DFT results

HfFe4Al8 [I4/mmm]; LDA; volume of the conventional unit cell: 344.2 Å³; number of atoms in the cell: 26
KScTi2O6 [Amm2]; SevenNet-0 (machine-learned potential); unit cell volume (Z = 2): 244.9 Å³; volume per atom: 12.24 Å³